Calculations on antifluorite Rb2O (space group Fm-3m) with PBE yield a unit cell volume of 324.1 Å³ and a number of formula units Z of 4.

Calculations on HfZr4Ag (space group P4/mmm) with r2SCAN yield a unit cell volume of 132.4 Å³ and a number of atoms in the cell of 6.

With PBEsol, we obtain for W₃Mo₆Mn₂Cr (space group Imm2, orthorhombic) a unit cell volume of 342.9 Å³ and a number of atoms in the cell of 24.

Calculations on Ge₂SnS₄ (space group C2/m, monoclinic) with MS1 yield a cell volume (Z = 2) of 319.2 Å³ and a volume per atom of 22.80 Å³.

Calculations on CaCu₄SbAs (space group Cmmm, orthorhombic) with WC yield a unit cell volume (28 atoms) of 461.7 Å³ and a volume per atom of 16.49 Å³.

Calculations on C11b HfPd₂ with MACE-MPA-0 (machine-learned potential) yield a unit cell volume (6 atoms) of 104.3 Å³.

Calculations on W₂Nb₂CN (space group P3m1, trigonal) with PBEsol yield a cell volume of 77.48 Å³ and a number of atoms in the cell of 6.

Calculations on Ru₂GeSi (space group P2₁, monoclinic) with PBE yield a unit cell volume of 111.7 Å³, a number of formula units Z of 2 and a volume per atom of 13.96 Å³.

With PBE, we obtain for InBr (space group Cmcm, orthorhombic) a volume of the unit cell (Z = 4) of 273.6 Å³.

Calculations on CaIr2As2 (space group I4/mmm) with PET-OMat-S (machine-learned potential) yield a volume of the unit cell (10 atoms) of 194.6 Å³.

Calculations on CaCN2 (space group R-3m) with r2SCAN yield a cell volume V (hexagonal axes) of 174.8 Å³, a number of atoms in the cell of 12 and a volume per atom of 14.56 Å³.

With HSE06, we obtain for MgZrO3 (space group I4/mcm) a unit cell volume (20 atoms) of 247.4 Å³.

Calculations on W₂MoSi₆ (space group Immm, orthorhombic) with PBE yield a unit-cell volume (Z = 2) of 245.7 Å³.

Calculations on Mg (space group Fm-3m) with PBE+SOC yield a unit cell volume of 91.66 Å³, a number of atoms in the cell of 4 and a volume per atom of 22.91 Å³.

With r2SCAN, we obtain for La₂ScPd₄Ga₃ (space group P-4m2, tetragonal) a cell volume V of 202.3 Å³ and a number of atoms in the cell of 10.

With r2SCAN, we obtain for Nb₃Ir₅ (space group Cmmm, orthorhombic) a unit-cell volume of 246.9 Å³ and a number of atoms in the cell of 16.

Calculations on LaGaWO₆ (space group P312, trigonal) with PET-OMat-S (machine-learned potential) yield a cell volume (9 atoms) of 123.4 Å³ and a volume per atom of 13.72 Å³.

Calculations on Sr4Co3RuO12 (space group I41/a) with r²SCAN+U yield a volume of the unit cell of 946.4 Å³ and a number of formula units Z of 4.

With r2SCAN, we obtain for Lu₃CuSiSe₇ (space group P6₃, hexagonal) a unit cell volume of 538.1 Å³, a number of formula units Z of 2 and a volume per atom of 22.42 Å³.

With SevenNet-0 (machine-learned potential), we obtain for YSn₂ (space group P6/mmm, hexagonal) (remark: doubtful: it relaxed to a cell whose proportions differ from the given one's by over 8%) a cell volume (Z = 1) of 78.20 Å³ and a volume per atom of 26.07 Å³.

With r²SCAN+rVV10, we obtain for Tl₂MgSiSe₄ (space group Cm, monoclinic) a cell volume of 444.8 Å³ and a number of formula units Z of 2.

With r2SCAN, we obtain for SrCd₄Sn₂ (space group Cmmm, orthorhombic) a volume of the unit cell (14 atoms) of 368.1 Å³.

Calculations on PdAuRe₂N₄ (space group Pmmm, orthorhombic) with r2SCAN yield a unit-cell volume of 114.5 Å³ and a number of atoms in the cell of 8.

With PBE, we obtain for Sr₂SnPbO₆ (space group P4/mmm, tetragonal) a volume of the unit cell (10 atoms) of 148.3 Å³ and a volume per atom of 14.83 Å³.